Computed values

Within r2SCAN meta-GGA, Th2CoSi2 (C2/m) is found to have a formation energy relative to the convex hull of 29 meV per atom, an E_coh of 5.87 eV per atom, a density of states at the Fermi energy of 0.71 per eV per atom, an unenhanced Sommerfeld coefficient γ of 8.40 mJ/(mol K²), a mass density of 9.07 g/cm³ and an energy of formation including the spin-orbit interaction of -0.695 eV per atom. IrBrCl3 (No. 9) was studied in r2SCAN+rVV10, where its formation energy relative to the convex hull equals 57 meV per atom, its E_coh equals 3.16 eV per atom, its density of states at the Fermi energy equals 0.31 per eV per atom, its unenhanced Sommerfeld coefficient γ equals 3.60 mJ/(mol K²), its mass density equals 5.29 g/cm³ and its energy of formation including the spin-orbit interaction equals -0.577 eV per atom. Within r2SCAN meta-GGA, Mg8NiZn2 (C2/m) is found to have a formation energy relative to the convex hull of 66 meV per atom, an E_coh of 1.97 eV per atom, a density of states at the Fermi energy of 0.32 per eV per atom, an unenhanced Sommerfeld coefficient γ of 8.1 mJ/(mol K²) and a mass density of 3.04 g/cm³. Within r2SCAN meta-GGA, HfTi5C6 (No. 12) is found to have a formation energy relative to the convex hull of 30 meV per atom, an E_coh of 7.26 eV per atom, a density of states at the Fermi energy of 0.13 per eV per atom, an unenhanced Sommerfeld coefficient γ of 3.6 mJ/(mol K²), a mass density of 6.42 g/cm³ and an energy of formation including the spin-orbit interaction of -0.968 eV per atom. La2Mg15Ag2 (No. 166) was studied in r2SCAN meta-GGA, where its formation energy relative to the convex hull equals 53 meV per atom, its E_coh equals 2.15 eV per atom, its density of states at the Fermi energy equals 0.52 per eV per atom, its unenhanced Sommerfeld coefficient γ equals 23.0 mJ/(mol K²) and its mass density equals 3.15 g/cm³. MnCoAl5 (No. 123) was studied in r2SCAN meta-GGA, where its formation energy relative to the convex hull equals 47 meV per atom, its E_coh equals 3.98 eV per atom, its density of states at the Fermi energy equals 0.28 per eV per atom, its unenhanced Sommerfeld coefficient γ equals 4.69 mJ/(mol K²) and its mass density equals 4.01 g/cm³. Within r2SCAN meta-GGA, YNb2Ga4 (I4/mmm) is found to have a formation energy relative to the convex hull of 26 meV per atom, an E_coh of 4.60 eV per atom, a density of states at the Fermi energy of 0.37 per eV per atom, an unenhanced Sommerfeld coefficient γ of 6.09 mJ/(mol K²) and a mass density of 7.32 g/cm³. Within r2SCAN meta-GGA, Ca2AgAl (No. 123) is found to have a formation energy relative to the convex hull of 70 meV per atom, an E_coh of 2.89 eV per atom, a density of states at the Fermi energy of 0.60 per eV per atom, an unenhanced Sommerfeld coefficient γ of 5.64 mJ/(mol K²) and a mass density of 3.52 g/cm³. Mo3Mn8Ir (No. 156) was studied in r2SCAN meta-GGA, where its formation energy relative to the convex hull equals 164 meV per atom, its E_coh equals 4.11 eV per atom, its density of states at the Fermi energy equals 0.81 per eV per atom, its unenhanced Sommerfeld coefficient γ equals 22.9 mJ/(mol K²), its mass density equals 9.65 g/cm³ and its energy of formation including the spin-orbit interaction equals 0.041 eV per atom. LaPtAuAl2 (No. 129) was studied in r2SCAN meta-GGA, where its formation energy relative to the convex hull equals 0.0 meV per atom, its E_coh equals 5.06 eV per atom, its density of states at the Fermi energy equals 0.60 per eV per atom, its unenhanced Sommerfeld coefficient γ equals 7.05 mJ/(mol K²), its mass density equals 9.62 g/cm³ and its energy of formation including the spin-orbit interaction equals -1.029 eV per atom. MgHf2ZrN (No. 123) was studied in r2SCAN meta-GGA, where its formation energy relative to the convex hull equals 100 meV per atom, its E_coh equals 5.72 eV per atom, its density of states at the Fermi energy equals 0.57 per eV per atom, its unenhanced Sommerfeld coefficient γ equals 6.75 mJ/(mol K²), its mass density equals 9.01 g/cm³ and its energy of formation including the spin-orbit interaction equals -0.741 eV per atom. Within r2SCAN+rVV10, Ag3HgCl6 (No. 14) is found to have a formation energy relative to the convex hull of 41 meV per atom, an E_coh of 2.49 eV per atom, a density of states at the Fermi energy of 0.55 per eV per atom, an unenhanced Sommerfeld coefficient γ of 13.0 mJ/(mol K²), a mass density of 5.37 g/cm³ and an energy of formation including the spin-orbit interaction of -0.670 eV per atom.